BiInRb2I6 (space group R-3), -1.2% biaxial strain in the (11-20) plane by GGA-PBEsol (remark: without LO-TO splitting) → maximum zone-center phonon frequency (no LO-TO splitting) 111 cm^-1
Pt2RhYSi2 (space group P-3m1) by r²SCAN → EFG Vzz (Y) -1.69 ×10²¹ V/m², η of the EFG at Y 0.00, η of the EFG at Rh 0.00, EFG Vzz (Si) 3.72 ×10²¹ V/m², η of the EFG at Si 0.00
ScZrAuZn (space group P4mm) by r²SCAN → mean atomic volume 19 Å3/atom
TiMn3P6Te2O24 (space group R3) by r2SCAN+U → Js 0.12 T
Rb2SeI2Cl4 (space group I4/m), S on Cl's site by r2SCAN+rVV10 with HSE06 band edges → E(0/-1) - E_VBM 1.20 eV, E_CBM - E(0/-1) 0.80 eV
Fe3Ta2Si (space group P63/mmc) by r²SCAN → volumetric mass density 11.71 g cm⁻³, signed distance to the hull of all other phases (positive above) -61 meV atom⁻¹, cohesive energy Ec 6.14 eV atom⁻¹, total DOS at the Fermi energy 0.98 per eV per atom
MnCoLi4O6 (space group C2) by r2SCAN+U → hull distance 4 meV atom⁻¹, volumetric mass density 4.06 g cm⁻³
NiSi in contact with ZnS(110) by r²SCAN → interface energy 1.60 J m-2
BaGdO3 (space group R-3c) by r²SCAN → Ba-5d N(EF) per eV per Ba atom 0.010, Gd-5d N(EF) per eV per Gd atom 0.038, Gd-4f N(EF) per eV per Gd atom 0.17, O-2p N(EF) per eV per O atom 0.37
CaAg6Sn2 (space group P4/mmm) by r²SCAN → near-Fermi-level density of states (DOS, window half-width ≈ 0.2 eV) 0.277 states/eV per atom
Li2Se(110) [Fm-3m] with a V5Si3(110) [I4/mcm] overlayer by r2SCAN+rVV10 (remark: this method failed a lab check: work of separation) → ideal work of separation 1.08 J m-2
Sr2SbCl(0001) (space group R-3m) by r²SCAN → specific surface energy 0.3 J m-2
TiNbMn2 (space group P4/mmm) by r²SCAN → ratio of absorption cross-section to particle volume for a small sphere suspended in water at wavelengths of 400 to 700 nm 7.3 μm²/μm³, ratio of absorption cross-section to particle volume for a small sphere suspended in water at wavelengths of 700 to 1350 nm 5.0 μm²/μm³
Sn2CrKCl8 (space group P-1) by r2SCAN+U+rVV10 → number of 5p electrons per tin atom in filled states 1.3, number of 3p electrons per chlorine atom in filled states 5.5, chlorine 3p band centre (filled states only, valence band top at zero) -2.40 eV
PmLiSb2 (space group P4/nmm) by r2SCAN+rVV10 → A({001})/A_total from the Wulff construction 6 %
hafnium silicate (HfSiO4) (space group I41/amd), lanthanum substitutional on hafnium paired with a lanthanum substitutional on hafnium by HSE → total magnetic moment in charge state +1 3 Bohr magnetons, total magnetic moment in charge state 0 2 Bohr magnetons, total magnetic moment in charge state -1 1 Bohr magnetons, total magnetic moment in charge state -2 0 Bohr magnetons
C7H6ClNO3S (space group P21/c) by r2SCAN+rVV10 shifted to the HSE06 gap → refractive index n (λ → ∞) 1.84, ε_inf 3.37, refractive index n (λ = 589 nm) 1.91, birefringence in the long-wavelength limit 0.256, refractive-index anisotropy at 589 nm 0.287, Abbe coefficient 13
Sn3Pd5Ba(130) (space group Cmcm) by r²SCAN → specific surface energy 1.0 J m-2
In3Cu2RhMg3 (space group P-62m) by r²SCAN → imaginary part of the interband dielectric function at 0.5 eV 100, imaginary part of the interband dielectric function at 0.75 eV 101, imaginary part of the interband dielectric function at 1 eV 68, imaginary part of the interband dielectric function at 1.25 eV 45, imaginary part of the interband dielectric function at 1.5 eV 27, imaginary part of the interband dielectric function at 2 eV 16
Zn2HgMgTe4 (space group R3m), aluminum substitutional on zinc (site 2 of 2), 1 in 8 by GGA-PBEsol → substitution energy 0.8 eV
SrAl4O7(110) [C2/c] with a PtSi(101) [Pnma] overlayer by r2SCAN+rVV10 → shortest interfacial contact distance 1.67 Å, interface dipole Δ 1.22 eV
V3Ti2N5 (space group P-6m2) by SevenNet-l3i5 (machine-learned potential) → Voigt–Reuss–Hill shear modulus 102.4 GPa, E_Hill 273.0 GPa, elastic stiffness constant C11 384.1 GPa, elastic stiffness constant C12 201.2 GPa, elastic stiffness constant C13 151.6 GPa, elastic stiffness constant C33 738.0 GPa
AuNiSc2C (space group P4/mmm) by r²SCAN → elastic tensor component C11 248 GPa, elastic tensor component C12 52.3 GPa, elastic tensor component C13 91.3 GPa, elastic tensor component C33 309 GPa, elastic tensor component C44 52.0 GPa, elastic tensor component C66 49.7 GPa
Ni2PtP (space group Cmcm) by r²SCAN → shear modulus G 72.0 GPa, Young modulus 196 GPa, Poisson ratio 0.36, volumetric mass density 12 g cm⁻³, bulk modulus of elasticity 231 GPa, universal anisotropy 0.21
Cu2MgSr6 (space group Immm) by r²SCAN → net magnetic moment μ 0.0 Bohr magnetons per atom
CaMg2Cu2 (space group Cmc21) by PET-OMAD-S (machine-learned potential) (remark: without LO-TO splitting) → maximum zone-center phonon frequency (no LO-TO splitting) 283 cm^-1
Rh3IrY2Ge4 (space group P-4m2), neutral native iridium interstitial, 30-atom cell by LAK → near-Fermi-level density of states (DOS, window half-width ≈ 0.4 eV) 0.381 states/eV per atom
Ba2Au3In (space group Fmmm) by r²SCAN → bandwidth of hyperbolic dispersion 0.00 eV, average interband ε₂ between 800 and 2500 nm 25
RbSmSe2(10-14) [R-3m] on a RbTmS2(10-11) [R-3m] substrate by r2SCAN+rVV10 with HSE06 band edges (remark: 4f levels left out) → VBO (RbSmSe2 − RbTmS2) 0.52 eV, CBO (RbSmSe2 − RbTmS2) -0.15 eV
AlGaHf4 (space group P4/mcc) by r²SCAN → bulk resistivity times mean free path along the axis where the product is largest 18.7 ×10⁻¹⁶ Ω m²
Os in contact with CdTe(110) by r²SCAN → interface energy 2.51 J m-2
C13H10O4 (space group P-1) by HSE → theoretical energy gap 2.9 eV